Simulation summary

According to r²SCAN, YbAm2NbO6 (ytterbium americium niobium oxide) (P21/c) has a magnetization M of 0.00 Bohr magnetons per atom.

At the r²SCAN level, intermetallic Mn2Al (I4/mmm) shows a magnetization M of 0.00 Bohr magnetons per atom.

According to r²SCAN, Ti2TaGe2 (P4/mbm) has a magnetization M of 0.00 Bohr magnetons per atom.

At the r²SCANh level, scheelite-type MoBaO4 shows a magnetization M of 0.00 Bohr magnetons per atom.

At the GGA-PBEsol level, Zr4V5Mo3 (P-6m2) shows a magnetization M of 0.00 Bohr magnetons per atom.

According to r²SCAN+U, Ba3CeU2O9 (barium cerium uranium oxide) (P3m1) has a magnetization M of 0.13 Bohr magnetons per atom.

At the r²SCAN level, Mo4GaSe4S4 (F-43m) (remark: the magnetic order is undecided) shows a magnetization M of 0.08 Bohr magnetons per atom.

According to r²SCAN+rVV10, CoPtGa2Te6 (cobalt platinum gallium telluride) (P2/m) has a magnetization M of 0.00 Bohr magnetons per atom.

At the r²SCAN+U+rVV10 level, LuCuO3 (lutetium copper oxide) (Pnma) shows a magnetization M of 0.00 Bohr magnetons per atom.

At the r²SCAN+U level, Ni2InGaO5 (P-1) shows a magnetization M of 0.06 Bohr magnetons per atom.

At the r²SCAN level, MgFe2CoC (magnesium iron cobalt carbide) (P4/mmm) shows a magnetization M of 0.00 Bohr magnetons per atom.

According to r²SCAN, Y4HfN5 (I4/m) has a magnetization M of 0.00 Bohr magnetons per atom.

At the r²SCAN+U level, CaInNpCl6 (calcium indium neptunium chloride) (P-31c) shows a magnetization M of 0.44 Bohr magnetons per atom.

At the PBE0 level, tolbachite (CuCl2) (remark: in its own antiferromagnetic order) shows a magnetization M of 0.00 Bohr magnetons per atom.

According to GAM, intermetallic Fe2Rh4SnPb (Cmmm) has a magnetization M of 1.01 Bohr magnetons per atom.

According to r²SCAN, Ba3Y2P4 (barium yttrium phosphide) (R32) has a magnetization M of 0.00 Bohr magnetons per atom.